Task: estimate the DFT (r2SCAN) result for Sr12MgAu5 [Immm].
Answer: energy above hull (E_hull) 44 meV/atom, cohesive energy (E_coh) 2.71 eV/atom, density of states at the Fermi energy 0.82 per eV per atom, bare electronic specific heat coefficient γ 34.9 mJ/(mol K²), calculated density 5.03 g/cc and SOC-corrected formation energy -0.467 eV/atom

Q: What does DFT (r2SCAN) give for La3Cu2Sn7 [Cmmm]?
A: The energy above hull (E_hull) is 36 meV/atom, the cohesive energy (E_coh) is 4.09 eV/atom, the density of states at the Fermi energy is 0.42 per eV per atom, the bare electronic specific heat coefficient γ is 11.8 mJ/(mol K²), the calculated density is 7.44 g/cc and the SOC-corrected formation energy is -0.559 eV/atom.

Q: What does r2SCAN+rVV10 give for HfAg3Te4 [P-43m]?
A: The energy above hull (E_hull) is 93 meV/atom, the cohesive energy (E_coh) is 3.60 eV/atom, the density of states at the Fermi energy is 0.96 per eV per atom, the bare electronic specific heat coefficient γ is 18.16 mJ/(mol K²), the calculated density is 6.65 g/cc and the SOC-corrected formation energy is -0.325 eV/atom.

Task: estimate the DFT (r2SCAN) result for Li2CuNpS4 [P2/m].
Answer: energy above hull (E_hull) 90 meV/atom, cohesive energy (E_coh) 4.17 eV/atom, density of states at the Fermi energy 0.18 per eV per atom, bare electronic specific heat coefficient γ 3.44 mJ/(mol K²), calculated density 4.99 g/cc and SOC-corrected formation energy -1.268 eV/atom

Q: What does DFT (r2SCAN) give for Sn3CoV12 [Pmmm]?
A: The energy above hull (E_hull) is 63 meV/atom, the cohesive energy (E_coh) is 4.50 eV/atom, the density of states at the Fermi energy is 1.02 per eV per atom, the bare electronic specific heat coefficient γ is 38.2 mJ/(mol K²), the calculated density is 7.27 g/cc and the SOC-corrected formation energy is -0.088 eV/atom.

Q: What does DFT (r2SCAN) give for Fe2Ce5B6 [R-3m]?
A: The energy above hull (E_hull) is 0.0 meV/atom, the cohesive energy (E_coh) is 5.50 eV/atom, the density of states at the Fermi energy is 0.93 per eV per atom, the bare electronic specific heat coefficient γ is 28.5 mJ/(mol K²) and the calculated density is 7.20 g/cc.

Q: What does DFT (r2SCAN) give for Cu2CaSr2 [P4/mbm]?
A: The energy above hull (E_hull) is 71 meV/atom, the cohesive energy (E_coh) is 2.69 eV/atom, the density of states at the Fermi energy is 0.62 per eV per atom, the bare electronic specific heat coefficient γ is 7.30 mJ/(mol K²) and the calculated density is 3.78 g/cc.

Task: estimate the DFT (r2SCAN) result for Co10FeMn4Ge5 [R-3m].
Answer: energy above hull (E_hull) 0.0 meV/atom, cohesive energy (E_coh) 4.48 eV/atom, density of states at the Fermi energy 0.26 per eV per atom, bare electronic specific heat coefficient γ 12.2 mJ/(mol K²) and calculated density 8.87 g/cc

Q: What does DFT (r2SCAN) give for Pd2Ni2Hf3As4 [Pm]?
A: The energy above hull (E_hull) is 14 meV/atom, the cohesive energy (E_coh) is 5.18 eV/atom, the density of states at the Fermi energy is 0.10 per eV per atom, the bare electronic specific heat coefficient γ is 2.5 mJ/(mol K²), the calculated density is 10.45 g/cc and the SOC-corrected formation energy is -0.811 eV/atom.

Q: What does DFT (r2SCAN) give for Cu2IrNi5 [Immm]?
A: The energy above hull (E_hull) is 45 meV/atom, the cohesive energy (E_coh) is 4.73 eV/atom, the density of states at the Fermi energy is 0.93 per eV per atom, the bare electronic specific heat coefficient γ is 17.44 mJ/(mol K²), the calculated density is 11.25 g/cc and the SOC-corrected formation energy is 0.034 eV/atom.

Q: What does DFT (r2SCAN) give for In4CuPd [P4/mmm]?
A: The energy above hull (E_hull) is 2 meV/atom, the cohesive energy (E_coh) is 3.22 eV/atom, the density of states at the Fermi energy is 0.34 per eV per atom, the bare electronic specific heat coefficient γ is 4.86 mJ/(mol K²) and the calculated density is 8.19 g/cc.

Task: estimate the DFT (r2SCAN) result for Ag3Ba4 [R-3m].
Answer: energy above hull (E_hull) 40 meV/atom, cohesive energy (E_coh) 2.58 eV/atom, density of states at the Fermi energy 0.90 per eV per atom, bare electronic specific heat coefficient γ 14.84 mJ/(mol K²) and calculated density 5.34 g/cc

Q: What does DFT (r2SCAN) give for Zr4N3S [P63/mmc]?
A: The energy above hull (E_hull) is 63 meV/atom, the cohesive energy (E_coh) is 6.88 eV/atom, the density of states at the Fermi energy is 0.31 per eV per atom, the bare electronic specific heat coefficient γ is 5.92 mJ/(mol K²) and the calculated density is 6.79 g/cc.

Task: estimate the r2SCAN+rVV10 result for AuNaGeTe3 [P2_1/m].
Answer: energy above hull (E_hull) 52 meV/atom, cohesive energy (E_coh) 3.06 eV/atom, density of states at the Fermi energy 0.18 per eV per atom, bare electronic specific heat coefficient γ 2.52 mJ/(mol K²), calculated density 6.35 g/cc and SOC-corrected formation energy -0.308 eV/atom

Task: estimate the DFT (r2SCAN) result for InMnPt2 [Pmmn].
Answer: energy above hull (E_hull) 70 meV/atom, cohesive energy (E_coh) 4.87 eV/atom, density of states at the Fermi energy 0.25 per eV per atom, bare electronic specific heat coefficient γ 2.32 mJ/(mol K²), calculated density 14.28 g/cc and SOC-corrected formation energy -0.588 eV/atom

Q: What does DFT (r2SCAN) give for Au2Ta4CN [P-3m1]?
A: The energy above hull (E_hull) is 103 meV/atom, the cohesive energy (E_coh) is 6.94 eV/atom, the density of states at the Fermi energy is 0.43 per eV per atom, the bare electronic specific heat coefficient γ is 8.08 mJ/(mol K²), the calculated density is 16.23 g/cc and the SOC-corrected formation energy is -0.564 eV/atom.

Task: estimate the DFT (r2SCAN) result for ZrScN [P-6m2].
Answer: energy above hull (E_hull) 86 meV/atom, cohesive energy (E_coh) 6.21 eV/atom, density of states at the Fermi energy 0.31 per eV per atom, bare electronic specific heat coefficient γ 2.16 mJ/(mol K²) and calculated density 5.22 g/cc

Q: What does DFT (r2SCAN) give for Ni9CaSi3 [C2/m]?
A: The energy above hull (E_hull) is 73 meV/atom, the cohesive energy (E_coh) is 4.83 eV/atom, the density of states at the Fermi energy is 0.53 per eV per atom, the bare electronic specific heat coefficient γ is 16.4 mJ/(mol K²) and the calculated density is 7.08 g/cc.

Task: estimate the DFT (r2SCAN) result for Ni3Ti2Mg [P4/mmm].
Answer: energy above hull (E_hull) 37 meV/atom, cohesive energy (E_coh) 4.50 eV/atom, density of states at the Fermi energy 0.81 per eV per atom, bare electronic specific heat coefficient γ 11.40 mJ/(mol K²) and calculated density 5.92 g/cc

Q: What does DFT (r2SCAN) give for Zn4RhZr5 [P4/mmm]?
A: The energy above hull (E_hull) is 20 meV/atom, the cohesive energy (E_coh) is 4.39 eV/atom, the density of states at the Fermi energy is 0.42 per eV per atom, the bare electronic specific heat coefficient γ is 10.0 mJ/(mol K²) and the calculated density is 7.48 g/cc.

Q: What does DFT (r2SCAN) give for PdRh2LaB [P4/mmm]?
A: The energy above hull (E_hull) is 13 meV/atom, the cohesive energy (E_coh) is 5.77 eV/atom, the density of states at the Fermi energy is 0.13 per eV per atom, the bare electronic specific heat coefficient γ is 1.50 mJ/(mol K²) and the calculated density is 9.73 g/cc.

Q: What does DFT (r2SCAN) give for LiTiTe2 [P-3m1]?
A: The energy above hull (E_hull) is 1 meV/atom, the cohesive energy (E_coh) is 3.68 eV/atom, the density of states at the Fermi energy is 0.30 per eV per atom, the bare electronic specific heat coefficient γ is 2.84 mJ/(mol K²), the calculated density is 5.38 g/cc and the SOC-corrected formation energy is -0.976 eV/atom.

Task: estimate the DFT (r2SCAN) result for RhNi2Ge [P4/mmm].
Answer: energy above hull (E_hull) 65 meV/atom, cohesive energy (E_coh) 4.91 eV/atom, density of states at the Fermi energy 0.51 per eV per atom, bare electronic specific heat coefficient γ 4.80 mJ/(mol K²) and calculated density 10.04 g/cc

Q: What does DFT (r2SCAN) give for Au3Ag8Pd [P2/m]?
A: The energy above hull (E_hull) is 7 meV/atom, the cohesive energy (E_coh) is 3.18 eV/atom, the density of states at the Fermi energy is 0.25 per eV per atom, the bare electronic specific heat coefficient γ is 7.1 mJ/(mol K²), the calculated density is 12.64 g/cc and the SOC-corrected formation energy is -0.072 eV/atom.

Q: What does r2SCAN+rVV10 give for MnNbTe5 [Cmcm]?
A: The energy above hull (E_hull) is 30 meV/atom, the cohesive energy (E_coh) is 3.66 eV/atom, the density of states at the Fermi energy is 0.22 per eV per atom, the bare electronic specific heat coefficient γ is 3.64 mJ/(mol K²), the calculated density is 6.68 g/cc and the SOC-corrected formation energy is -0.405 eV/atom.

Task: estimate the DFT (r2SCAN) result for NbNi15Al4 [P4/mmm].
Answer: energy above hull (E_hull) 1 meV/atom, cohesive energy (E_coh) 4.93 eV/atom, density of states at the Fermi energy 0.47 per eV per atom, bare electronic specific heat coefficient γ 22.0 mJ/(mol K²) and calculated density 8.04 g/cc

Task: estimate the DFT (r2SCAN) result for CmAg5 [F-43m].
Answer: energy above hull (E_hull) 12 meV/atom, cohesive energy (E_coh) 3.15 eV/atom, density of states at the Fermi energy 0.53 per eV per atom, bare electronic specific heat coefficient γ 1.49 ×10⁻⁴ k_B/K per atom, calculated density 10.98 g/cc and total magnetization 7.41 μB per formula unit

Task: estimate the DFT (r2SCAN) result for Ta2B [I4/mcm].
Answer: energy above hull (E_hull) 33 meV/atom, cohesive energy (E_coh) 7.95 eV/atom, density of states at the Fermi energy 0.44 per eV per atom, bare electronic specific heat coefficient γ 3.09 mJ/(mol K²), calculated density 15.19 g/cc and SOC-corrected formation energy -0.593 eV/atom
Experiment gives Ta2B (I4/mcm) a Sommerfeld coefficient of 5.76 mJ/(mol K²) (traces of γ-TaB) and a density of 15.21 g/cm³ (tetragonal, theoretical density from lattice).

Task: estimate the DFT (r2SCAN) result for Al9Rh2 [P2_1/c].
Answer: energy above hull (E_hull) 0.0 meV/atom, cohesive energy (E_coh) 4.45 eV/atom, density of states at the Fermi energy 0.20 per eV per atom, bare electronic specific heat coefficient γ 5.2 mJ/(mol K²) and calculated density 4.25 g/cc

Q: What does DFT (r2SCAN) give for Sn2Pt9Sc [P4/mmm]?
A: The energy above hull (E_hull) is 1 meV/atom, the cohesive energy (E_coh) is 5.78 eV/atom, the density of states at the Fermi energy is 0.47 per eV per atom, the bare electronic specific heat coefficient γ is 13.3 mJ/(mol K²), the calculated density is 17.5 g/cc and the SOC-corrected formation energy is -0.603 eV/atom.

Task: estimate the DFT (r2SCAN) result for Ca2Rh3As [R-3m].
Answer: energy above hull (E_hull) 0.0 meV/atom, cohesive energy (E_coh) 4.63 eV/atom, density of states at the Fermi energy 0.48 per eV per atom, bare electronic specific heat coefficient γ 6.84 mJ/(mol K²) and calculated density 7.34 g/cc

Task: estimate the r2SCAN+rVV10 result for Au3MgBa2Sb4 [P-4m2].
Answer: energy above hull (E_hull) 53 meV/atom, cohesive energy (E_coh) 3.61 eV/atom, density of states at the Fermi energy 0.13 per eV per atom, bare electronic specific heat coefficient γ 3.1 mJ/(mol K²), calculated density 8.49 g/cc and SOC-corrected formation energy -0.723 eV/atom